Calculations on Al3PdRe4 [P4/mmm] with PBE yield a total spin moment of 0.00 μB/formula unit. With PBEsol, we obtain for Mn2GeSi [P21] a net moment of 1.98 μB per formula unit. With r2SCAN, we obtain for Fe3V [Fm-3m] a total magnetic moment of 5.45 μB per formula unit. With r2SCAN, we obtain for Cu6Pd8Ta [P-31m] a net magnetic moment of 0.00 μB/formula unit. Calculations on Co3GeO4 [I-42m] with HSEsol (remark: another spin order may be lower) yield a net moment per formula unit of 7.34 μB. Calculations on O6RaSr2Te [R3m] with r2SCAN yield a total magnetic moment per formula unit of 0.00 μB. Calculations on As4BeGa2Si [I-4] with r2SCAN yield a total spin moment of 0.00 μB/formula unit. Calculations on B2FeIr5Mg2 [P4/mbm] with r2SCAN+rVV10 yield a total magnetic moment of 0.00 μB/formula unit. Calculations on AgAuGa2S4 [Pbam] with r2SCANh yield a magnetic moment of 0.00 μB per formula unit. Calculations on Li2MnSnSe4 [I-4] with r2SCAN yield a total spin moment of 0.00 μB/formula unit. Calculations on Sc5Tl6 [Immm] with r2SCAN yield a total spin moment per formula unit of 0.00 μB. With OFR2, we obtain for Bi2PtRh [P-3m1] a magnetic moment per formula unit of 0.00 μB.